PBEsol+DMFT predicts that ZnTi (P4/mmm) has a γ of 7.382 mJ/(mol K²).

Measurements on AgEuAs (P63/mmc) find a density of 7.76 g/cm³ (Ni2In type, single crystal, X-ray density, X-ray diffraction). DFT-r2SCAN gives AgEuAs (P6_3/mmc) an energy above the hull (EAH) of 0.0 meV/atom, an energy of cohesion of 3.55 eV per atom, an electronic DOS g(EF) of 0.10 per eV per atom, a bare Sommerfeld coefficient of 0.75 mJ/(mol K²) and a density of 7.83 g cm⁻³.

DFT-r2SCAN gives Ni4Y3Si4 (Immm) an energy above the hull (EAH) of 0.0 meV/atom, an energy of cohesion of 5.37 eV per atom, an electronic DOS g(EF) of 0.61 per eV per atom, a bare Sommerfeld coefficient of 15.7 mJ/(mol K²) and a density of 5.61 g cm⁻³.

DFT-r2SCAN predicts that Zn6AuRhBa2 (Fm-3m) has an energy above the hull (EAH) of 80 meV/atom, an energy of cohesion of 2.52 eV per atom, an electronic DOS g(EF) of 0.40 per eV per atom, a bare Sommerfeld coefficient of 9.4 mJ/(mol K²), a density of 6.79 g cm⁻³ and a DFT+SOC formation energy of -0.353 eV per atom.

DFT-r2SCAN gives Ti3FeCu2S8 (R-3m) an energy above the hull (EAH) of 16 meV/atom, an energy of cohesion of 4.72 eV per atom, an electronic DOS g(EF) of 0.41 per eV per atom, a bare Sommerfeld coefficient of 13.4 mJ/(mol K²) and a density of 3.90 g cm⁻³.

DFT-r2SCAN gives NbZr2Mg (P4/mmm) an energy above the hull (EAH) of 74 meV/atom, an energy of cohesion of 4.82 eV per atom, an electronic DOS g(EF) of 0.98 per eV per atom, a bare Sommerfeld coefficient of 9.24 mJ/(mol K²) and a density of 5.81 g cm⁻³.

PBEsol+DMFT gives Al2Ti6O (P-3m1) a γ of 24.849 mJ/(mol K²).

DFT-r2SCAN gives BiHf7 (I4/mmm) an energy above the hull (EAH) of 57 meV/atom, an energy of cohesion of 5.87 eV per atom, an electronic DOS g(EF) of 0.92 per eV per atom, a bare Sommerfeld coefficient of 17.36 mJ/(mol K²), a density of 13.4 g cm⁻³ and a DFT+SOC formation energy of -0.009 eV per atom.

DFT-r2SCAN gives Ra3In2O5Cl2 (I4/mmm) a S_vib(50 K) of 50 J/(mol K), a S_vib(100 K) of 142 J/(mol K), a S_vib(200 K) of 287 J/(mol K), a S_vib(298 K) of 389 J/(mol K), a S_vib(600 K) of 586 J/(mol K) and a S_vib(1000 K) of 736 J/(mol K).

PET-OMAD-S (machine-learned potential) gives W2RuPt (P4/mmm) a wavenumber of the lowest-lying optical phonon at the Brillouin zone centre (negative if imaginary) of 104.6 cm-1, a mean linear expansion coefficient α at 300 K of 4.800 10⁻⁶/K, a basal-plane linear expansion coefficient α⊥ at 300 K of 3.344 10⁻⁶/K, a linear thermal expansivity along c at 300 K of 7.713 10⁻⁶/K, an overall Grueneisen parameter (T = 300 K) of 1.638 and a heat capacity at constant pressure (300 K) of 96.20 J/(mol K).

DFT-r2SCAN gives Al3MnY (Pnma) an energy above the hull (EAH) of 114 meV/atom, an energy of cohesion of 3.99 eV per atom, an electronic DOS g(EF) of 0.44 per eV per atom, a bare Sommerfeld coefficient of 5.20 mJ/(mol K²) and a density of 3.99 g cm⁻³.

DFT-r2SCAN gives InZnAgZr (Pmmm) an energy above the hull (EAH) of 90 meV/atom, an energy of cohesion of 3.32 eV per atom, an electronic DOS g(EF) of 0.64 per eV per atom, a bare Sommerfeld coefficient of 6.04 mJ/(mol K²) and a density of 8.25 g cm⁻³.